Calculated properties

When RbNa2TlBr6 (R3) is calculated with r2SCAN+rVV10, the n-type DOS effective mass is 1.0 m_0, the electron effective density of states (Nc) at 300 K is 2.6e+19 per cm³, the energy separation between the two lowest conduction bands is 3.71 eV, the m_h* is 6.7 m_0, the effective hole mass for density of states calculations is 16 m_0 and the valence-band effective DOS at 300 K is 1.6e+21 per cm³.
We ran r2SCAN+rVV10 on Fr2GeS3 (C2/m) and found that its n-type DOS effective mass is 2.0 m_0, its electron effective density of states (Nc) at 300 K is 7.3e+19 per cm³, its energy separation between the two lowest conduction bands is 0.43 eV, its m_h* is 3.1 m_0, its effective hole mass for density of states calculations is 3.2 m_0 and its valence-band effective DOS at 300 K is 1.4e+20 per cm³.
When SrLuCuTe3 (Cmcm) is calculated with r2SCAN+rVV10, the n-type DOS effective mass is 0.59 m_0, the electron effective density of states (Nc) at 300 K is 1.1e+19 per cm³, the energy separation between the two lowest conduction bands is 0.35 eV, the m_h* is 0.51 m_0, the effective hole mass for density of states calculations is 0.64 m_0 and the valence-band effective DOS at 300 K is 1.3e+19 per cm³.
We ran r2SCAN+rVV10 on Li3(NH3)12AsSe4 (I-43m) and found that its n-type DOS effective mass is 8.7 m_0, its electron effective density of states (Nc) at 300 K is 6.5e+20 per cm³, its energy separation between the two lowest conduction bands is 1.21 eV, its effective hole mass for density of states calculations is 44 m_0, its valence-band effective DOS at 300 K is 7.4e+21 per cm³ and its energy spacing of the two uppermost valence bands is 0.00 eV.
When BaSr3Sb2O (I4mm) is calculated with r2SCAN+rVV10, the n-type DOS effective mass is 0.30 m_0, the electron effective density of states (Nc) at 300 K is 4.2e+18 per cm³, the energy separation between the two lowest conduction bands is 0.74 eV, the m_h* is 0.37 m_0, the effective hole mass for density of states calculations is 1.3 m_0 and the valence-band effective DOS at 300 K is 3.6e+19 per cm³.
When Rb3K4AgCl8 (C2/m) is calculated with r2SCAN+rVV10, the n-type DOS effective mass is 0.50 m_0, the electron effective density of states (Nc) at 300 K is 9e+18 per cm³, the energy separation between the two lowest conduction bands is 1.81 eV, the m_h* is 15 m_0, the effective hole mass for density of states calculations is 15 m_0 and the valence-band effective DOS at 300 K is 1.5e+21 per cm³.
When YOF (Pnma) is calculated with r2SCAN meta-GGA, the n-type DOS effective mass is 7.5 m_0, the electron effective density of states (Nc) at 300 K is 5.2e+20 per cm³, the energy separation between the two lowest conduction bands is 0.00 eV, the m_h* is 3.0 m_0, the effective hole mass for density of states calculations is 4.6 m_0 and the valence-band effective DOS at 300 K is 2.5e+20 per cm³.
When Sr2ThF8 (I4/mmm) is calculated with r2SCAN meta-GGA, the n-type DOS effective mass is 19 m_0, the electron effective density of states (Nc) at 300 K is 2e+21 per cm³, the energy separation between the two lowest conduction bands is 0.00 eV, the m_h* is 6.4 m_0, the effective hole mass for density of states calculations is 5.3 m_0 and the valence-band effective DOS at 300 K is 3e+20 per cm³.
When ZnTiO3 (R-3c) is calculated with r2SCAN meta-GGA, the n-type DOS effective mass is 5.3 m_0, the electron effective density of states (Nc) at 300 K is 3.1e+20 per cm³, the energy separation between the two lowest conduction bands is 0.00 eV, the m_h* is 1.8 m_0, the effective hole mass for density of states calculations is 4.2 m_0 and the valence-band effective DOS at 300 K is 2.2e+20 per cm³.
We ran r2SCAN meta-GGA on LiBeBO3 (P-1) and found that its n-type DOS effective mass is 0.66 m_0, its electron effective density of states (Nc) at 300 K is 1.4e+19 per cm³, its energy separation between the two lowest conduction bands is 0.60 eV, its m_h* is 5.4 m_0, its effective hole mass for density of states calculations is 12 m_0 and its valence-band effective DOS at 300 K is 9.8e+20 per cm³.
When PmZnSbO (P4/nmm) is calculated with r2SCAN meta-GGA, the n-type DOS effective mass is 0.32 m_0, the electron effective density of states (Nc) at 300 K is 4.5e+18 per cm³, the energy separation between the two lowest conduction bands is 0.91 eV, the m_h* is 0.34 m_0, the effective hole mass for density of states calculations is 2.6 m_0 and the valence-band effective DOS at 300 K is 1.1e+20 per cm³.
When Sr2(O2)Br3 (C2/m) is calculated with r2SCAN+rVV10, the n-type DOS effective mass is 14 m_0, the electron effective density of states (Nc) at 300 K is 1.3e+21 per cm³, the energy separation to the next conduction band of the same spin is 2.47 eV, the m_h* is 13 m_0, the effective hole mass for density of states calculations is 9.1 m_0 and the valence-band effective DOS at 300 K is 6.9e+20 per cm³.